Calculations on Ga2AlNAs2 (space group P-3m1) with r2SCAN yield a volume of the unit cell of 92.52 Å³ and a number of atoms in the cell of 6.
Calculations on L10 TaIr with LAK yield a volume of the unit cell of 32.62 Å³ and a number of formula units Z of 1.
Calculations on Sn3SiGe2 (space group Imm2) with GFN1-xTB (tight binding) yield a volume of the unit cell of 337.7 Å³ and a number of atoms in the cell of 12.
With HSE06, we obtain for LiBaAgHfS4 (space group P-42c) a volume of the unit cell of 392.5 Å³ and a number of atoms in the cell of 16.
Calculations on tungsten digermanide (space group I4/mmm) with r2SCAN yield a volume of the unit cell (6 atoms) of 90.30 Å³.
With r2SCAN+U, we obtain for Ra2MnPuO6 (radium manganese plutonium oxide) (space group Fmmm) a volume of the unit cell (40 atoms) of 608.4 Å³ and a volume per atom of 15.21 Å³.
With SCAN, we obtain for WC-type molybdenum monocarbide a volume of the unit cell (Z = 1) of 20.54 Å³.
With r2SCAN, we obtain for YAg3Al2 (space group Cmmm) a volume of the unit cell of 227.4 Å³ and a number of formula units Z of 2.
With r2SCAN-L, we obtain for Ti4NbN4 (titanium niobium nitride) (space group I4/m) a volume of the unit cell (Z = 2) of 192.8 Å³.
With r2SCAN, we obtain for the Ti-Mo-Pb compound Ti2MoPb (space group P4/mmm) a volume of the unit cell of 71.36 Å³ and a number of atoms in the cell of 4.
Calculations on GdAuSc2O4 (space group P4/mmm) with PBE yield a volume of the unit cell of 124.1 Å³, a number of atoms in the cell of 8 and a volume per atom of 15.51 Å³.
Calculations on TlGeSbBr6 (space group P312) with HSE06 yield a volume of the unit cell of 337.0 Å³, a number of atoms in the cell of 9 and a volume per atom of 37.44 Å³.
With PET-OMat-S (machine-learned potential), we obtain for the La-Ag-Al compound La2Ag3Al (space group Cm) a volume of the unit cell (Z = 2) of 293.1 Å³.
With EAM (force field), we obtain for Fe2Co7Ni3 (space group Cm) a volume of the unit cell (24 atoms) of 267.1 Å³ and a volume per atom of 11.13 Å³.
Calculations on the Mo-Pt compound MoPt2 (space group Immm) with MEAM (force field) yield a volume of the unit cell of 89.28 Å³, a number of formula units Z of 2 and a volume per atom of 14.88 Å³.
With PBE+D2, we obtain for GeSc4Te7 (space group P-3m1) a volume of the unit cell (12 atoms) of 345.5 Å³.
With r2SCAN, we obtain for the Hg-Al-Bi compound Hg2AlBi5 (space group Cm) a volume of the unit cell of 487.3 Å³ and a number of atoms in the cell of 16.
Calculations on WCrP2I2 (space group P-6m2) with rev-vdW-DF2 yield a volume of the unit cell (Z = 1) of 119.9 Å³.
Calculations on the Ta-Fe-Co-Ni compound Ta2FeCoNi4 (space group Cmmm) with BEEF-vdW yield a volume of the unit cell (Z = 2) of 200.5 Å³.
With r2SCAN+rVV10, we obtain for Ag2HgSiTe4 (space group P-42m) a volume of the unit cell of 248.6 Å³, a number of formula units Z of 1 and a volume per atom of 31.07 Å³.
With PET-OMat-S (machine-learned potential), we obtain for the Mn-Ni compound MnNi (space group Amm2) a volume of the unit cell of 43.08 Å³ and a number of atoms in the cell of 4.
With SevenNet-l3i5 (machine-learned potential), we obtain for Cu2BrI (space group Pmc2_1) a volume of the unit cell of 205.9 Å³, a number of formula units Z of 2 and a volume per atom of 25.74 Å³.
Calculations on Er2Cr4O15 (space group P-3) with r2SCAN+U yield a volume of the unit cell (21 atoms) of 352.0 Å³.
With PET-OMat-S (machine-learned potential), we obtain for CdHgSTe (space group Cm) a volume of the unit cell of 252.5 Å³, a number of formula units Z of 2 and a volume per atom of 31.57 Å³.
With r2SCAN, we obtain for LaNiRhAs2 (lanthanum nickel rhodium arsenide) (space group P4/nmm) a volume of the unit cell of 180.1 Å³ and a number of formula units Z of 2.
Calculations on Ga3AlP4 (gallium aluminum phosphide) (space group P3m1) with MACE-MPA-0 (machine-learned potential) yield a volume of the unit cell of 167.7 Å³ and a number of formula units Z of 1.
Calculations on the Zr-Pt-Pd-Ga compound Zr2PtPdGa2 (space group Amm2) with PET-OMAD-S (machine-learned potential) yield a volume of the unit cell of 200.2 Å³, a number of formula units Z of 2 and a volume per atom of 16.69 Å³.
Calculations on Y2InN3 (yttrium indium nitride) (space group P-3m1) with PBE yield a volume of the unit cell (6 atoms) of 84.84 Å³.
Calculations on Nb2Ni3CdSn3 (space group Imm2) with r2SCAN yield a volume of the unit cell (18 atoms) of 327.4 Å³.
With r2SCAN, we obtain for Eu2ThO4Se (space group P4/mmm) a volume of the unit cell of 140.2 Å³ and a number of atoms in the cell of 8.
Calculations on PbCl4 (space group I-42m) with SCAN+rVV10 yield a volume of the unit cell of 294.7 Å³, a number of formula units Z of 2 and a volume per atom of 29.47 Å³.
Calculations on the Ag-In-Sn compound Ag6InSn (space group P-6m2) with r2SCAN yield a volume of the unit cell (8 atoms) of 148.8 Å³.